Computed values

HSE06 gives N incorporated on the O sublattice in triclinic Na<sub>2</sub>HfSi<sub>2</sub>O<sub>7</sub> in P-1 (2i Wyckoff site with reduced coordinates (0.22, 0.61, 0.83)) (remark: further charges may be stable) a transition level above valence band (0/-1) of 2.31 eV and a transition level below conduction band (0/-1) of 4.16 eV.
r2SCAN+rVV10 with HSE06 band edges gives K incorporated on the Ba sublattice in orthorhombic BaHgSe<sub>2</sub> in Pmc2<sub>1</sub> (crystallographic site 2a located at 0, 0.39, 0.32) a transition level above valence band (0/-1) of 0.06 eV and a transition level below conduction band (0/-1) of 1.50 eV.
r2SCAN with HSE06 band edges gives Zn incorporated on the Si sublattice in zinc-blende Ge<sub>0.5</sub>Si<sub>0.5</sub> (remark: further charges may be stable) a transition level above valence band (0/-1) of 0.23 eV, a transition level below conduction band (0/-1) of 0.87 eV, a transition level above valence band (-1/-2) of 0.48 eV and a transition level below conduction band (-1/-2) of 0.62 eV.
HSE06 predicts that a Nb interstitial in t-lanthanum orthoniobate has a transition level above valence band (+5/+4) of 2.43 eV, a transition level below conduction band (+5/+4) of 3.34 eV, a transition level above valence band (+4/+3) of 2.46 eV, a transition level below conduction band (+4/+3) of 3.32 eV, a transition level above valence band (+3/+2) of 3.28 eV and a transition level below conduction band (+3/+2) of 2.50 eV.
r2SCAN with HSE06 band edges predicts that Ni incorporated on the Sb sublattice in orthorhombic CoSbS<sub>3</sub> in Pnma has a transition level above valence band (0/-1) of 0.21 eV, a transition level below conduction band (0/-1) of 0.84 eV, a transition level above valence band (-1/-2) of 0.95 eV and a transition level below conduction band (-1/-2) of 0.11 eV.
r2SCAN gives Ca on Hf's site next to Si on Hf's site in monoclinic HfO2 in P21/c (remark: the host may rearrange around Ca_Hf–Si_Hf(0)) a transition level above valence band (0/-2) of 0.75 eV.
r2SCAN+rVV10 with HSE06 band edges gives a vacant Ag site in monoclinic AgInSeS in Cc a transition level above valence band (0/-1) of 0.05 eV and a transition level below conduction band (0/-1) of 1.17 eV.
r2SCAN with HSE06 band edges predicts that Mg incorporated on the Al sublattice in cubic spinel zinc aluminum sulfide (remark: further charges may be stable) has a transition level above valence band (0/-1) of 0.43 eV and a transition level below conduction band (0/-1) of 3.00 eV.
DD-RSH-CAM gives C incorporated on the O sublattice in monoclinic Nb<sub>2</sub>P<sub>4</sub>O<sub>15</sub> in P2<sub>1</sub> (crystallographic site 2a located at 0.48, 0.77, 0.72) a transition level above valence band (+2/+1) of 3.81 eV, a transition level below conduction band (+2/+1) of 4.09 eV, a transition level above valence band (+1/0) of 5.21 eV and a transition level below conduction band (+1/0) of 2.69 eV.
r2SCAN predicts that Mo on Ta's site in amorphous Ta2O5 (mean over sites) (remark: the same calculation in HSE06 failed its lab check; a learned potential made the glass) has a transition level above valence band (+1/0) of 2.30 eV, a transition level above valence band (0/-1) of 2.92 eV and a transition level above valence band (-1/-2) of 3.53 eV.
HSE06 gives Sn incorporated on the In sublattice in tetragonal InPS<sub>4</sub> in I-4 (remark: further charges may be stable) a transition level above valence band (+1/-1) of 1.88 eV and a transition level below conduction band (+1/-1) of 1.62 eV.
r2SCAN+rVV10 with HSE06 band edges gives a vacant As site in orthorhombic CsAs<sub>2</sub>Se<sub>3</sub> in Pnma (crystallographic site 4c, frac. coords. [0.49, 0.25, 0.78]) a transition level above valence band (-1/-3) of 1.35 eV and a transition level below conduction band (-1/-3) of 0.73 eV.
r2SCAN+rVV10 with HSE06 band edges gives N incorporated on the O sublattice in triclinic C<sub>16</sub>H<sub>16</sub>O<sub>5</sub>S in P-1 (2i Wyckoff site with reduced coordinates (0.38, 0.75, 0.55)) a transition level above valence band (0/-1) of 2.82 eV and a transition level below conduction band (0/-1) of 0.99 eV.
PBE0 predicts that a vacant In site adjacent to Al incorporated on the Ga sublattice in monoclinic indium gallium zinc oxide in P2/m (chemically ordered alloy) (remark: the host may rearrange around Al_Ga–v_In(0); Al_Ga–v_In(-2) can rearrange into a lower defect; Al_Ga–v_In can rearrange into a lower defect) has a transition level above valence band (0/-2) of 1.77 eV.
HSE06 gives Mg on Cu's site in Cu6Zn3Sn3Se4S8 in Cm (site 4b at 0.34 0.24 0.67) a transition level above valence band (+1/0) of 0.92 eV and a transition level below conduction band (+1/0) of 0.01 eV.
PBE0 gives B on Si's site next to N on O's site in alpha-quartz SiO2 in P3221 (remark: B_Si–N_O(+2) has rearranged away from the named sites; the host may rearrange around B_Si–N_O(+2)) a transition level above valence band (+2/+1) of 0.56 eV.